Computed values

GaSn2Bi (I-42d); SevenNet-l3i5 (machine-learned potential); volume of the conventional unit cell (16 atoms) 564.1 Å³
La2FeZnO6 (R-3); MACE-MPA-0 (machine-learned potential); volume of the conventional unit cell (hexagonal axes, Z = 3) 370.4 Å³
Hf2TaWNi2Si6 (Cm); DFT-r2SCAN; volume of the conventional unit cell (Z = 2) 358.6 Å³
KHf2Ta7C9 (P4/mmm); DFT-r2SCAN; volume of the conventional unit cell 242.4 Å³; number of formula units Z 1
BaCdOSe (Cmcm); DFT-PBE; volume of the conventional unit cell 383.1 Å³; number of formula units Z 4; volume per atom 23.94 Å³
BaZnO2 (P3121); DFT-r2SCAN; volume of the conventional unit cell 201.5 Å³; number of formula units Z 3; volume per atom 16.79 Å³
Ge2AsTe3 (Immm); r2SCAN+rVV10; volume of the conventional unit cell (Z = 2) 307.8 Å³; volume per atom 25.65 Å³
K2Si2O5 (C2/c); DFT-r2SCAN; volume of the conventional unit cell (108 atoms) 1724 Å³; volume per atom 15.96 Å³
Au5Zn4Ge (P4/mmm); DFT-r2SCAN; volume of the conventional unit cell 161.6 Å³; number of atoms in the cell 10; volume per atom 16.16 Å³
CsPaSe3 (Pnma); HSEsol; volume of the conventional unit cell 682.8 Å³; number of formula units Z 4
Sc2InGaS6 (P-6m2); DFT-PBEsol; volume of the conventional unit cell (10 atoms) 215.9 Å³
MnPd3Au2 (Cmmm); DFT-r2SCAN; volume of the conventional unit cell (24 atoms) 377.8 Å³
m-ZrO2; DFT (LDA); volume of the conventional unit cell 136.6 Å³; number of formula units Z 4
Ga3P2As (Pmm2); DFT-PBEsol; volume of the conventional unit cell (12 atoms) 251.0 Å³
CaZr(BO3)2 (R-3); DFT-HSE06; volume of the conventional unit cell (hexagonal axes, Z = 3) 341.4 Å³; volume per atom 11.38 Å³
Sc5S7 (C2/m); r2SCAN+rVV10; volume of the conventional unit cell (24 atoms) 458.2 Å³
AlGaB10N10As2 (P1); PBE+D3(BJ) (remark: doubtful: it relaxed to a cell whose proportions differ from the given one's by over 8%); volume of the conventional unit cell 295.7 Å³; number of formula units Z 1
Ir4PdIn5 (P4/mmm); DFT-r2SCAN; volume of the conventional unit cell 168.9 Å³; number of atoms in the cell 10
Cr3MnAl2 (P4mm); DFT (LDA); volume of the conventional unit cell 69.76 Å³; number of atoms in the cell 6
PdSeS (P21/c); r2SCAN+rVV10; volume of the conventional unit cell (Z = 4) 247.3 Å³
Ti2CN (P4/mmm); DFT-r2SCAN; volume of the conventional unit cell (Z = 1) 39.12 Å³
Ba4AlGa3Si4H4 (P3m1); MACE-MPA-0 (machine-learned potential); volume of the conventional unit cell 334.2 Å³; number of formula units Z 1
Cu3RuO5 (P-1); DFT-r2SCAN; volume of the conventional unit cell 380.2 Å³; number of atoms in the cell 36
Sr5ZnO6 (C2/m); DFT-r2SCAN; volume of the conventional unit cell 385.3 Å³; number of atoms in the cell 24; volume per atom 16.06 Å³
NaRhBr6 (R-3); DFT-HSE06; volume of the conventional unit cell (hexagonal axes, 24 atoms) 670.8 Å³; volume per atom 27.95 Å³
K4Ta2O7 (C2/m); DFT-r2SCAN; volume of the conventional unit cell 508.6 Å³; number of formula units Z 2
D022 VAl3; DFT-PBEsol; volume of the conventional unit cell 115.2 Å³; number of formula units Z 2; volume per atom 14.40 Å³
GdVO4 (I41/amd); r2SCAN+D3; volume of the conventional unit cell 327.1 Å³; number of formula units Z 4; volume per atom 13.63 Å³
Cd2Zn4S2Te3Se (C2); DFT-PBEsol; volume of the conventional unit cell 554.0 Å³; number of atoms in the cell 24; volume per atom 23.09 Å³
Zn5S2SeTe2 (Cm); r2SCAN+rVV10; volume of the conventional unit cell (20 atoms) 464.1 Å³
Rb16Fe15VF48 (Fmmm); r2SCAN+U; volume of the conventional unit cell 4669 Å³; number of atoms in the cell 320
α-GeSe (Pnma); rVV10; volume of the conventional unit cell (8 atoms) 199.7 Å³